Calculated properties

We ran DFT (LDA) on monoclinic Sn2Se3 [C2/m, monoclinic] and found that its unit-cell volume (10 atoms) is 244.8 Å³ and its volume per atom is 24.48 Å³. When α-MoB2 [P6/mmm] is calculated with DFT (PBEsol), the unit-cell volume is 25.87 Å³ and the number of formula units Z is 1. We ran HISS on FeGa2 [Pmmm] and found that its unit-cell volume (3 atoms) is 49.39 Å³. When Ga2AlAs3 [C222] is calculated with GFN1-xTB (tight binding), the unit-cell volume is 556.9 Å³ and the number of atoms in the cell is 24. We ran DFT (r2SCAN) on monoclinic RbSnSe2F [P21/m, monoclinic] and found that its unit-cell volume (10 atoms) is 266.7 Å³ and its volume per atom is 26.67 Å³. When T-phase Mg8Zn9Al3 is calculated with DFT (r2SCAN), the unit-cell volume (160 atoms) is 2726 Å³. We ran MACE-MPA-0 (machine-learned potential) on tetragonal Pb4CdS3Se2 [I4mm, tetragonal] and found that its unit-cell volume (Z = 2) is 544.2 Å³. When rhombohedral InGeTe2 [R-3m, rhombohedral] is calculated with DFT (r2SCAN), the unit-cell volume (hexagonal axes, 12 atoms) is 340.1 Å³.